Simulation summary

| Compound | Symmetry | Method | Result |
|---|---|---|---|
| Cu-Ni-Co compound Cu₂NiCo | P4/mmm, #123 | DFT-PBEsol | unit-cell volume (4 atoms) 43.53 Å³; volume per atom 10.88 Å³ |
| Hf₄CdC₂As | P6̄m2, #187 | DFT-PBEsol | conventional cell volume (8 atoms) 130.4 Å³ |
| ZnGa4As4S | R3m | DFT (r2SCAN) | unit cell volume (hexagonal axes, Z = 3) 665.7 Å³; volume per atom 22.19 Å³ |
| Ag₂CuNTe₄ | I4̄, #82 | DFT (r2SCAN) | unit cell volume 405.6 Å³; number of atoms in the cell 16; volume per atom 25.35 Å³ |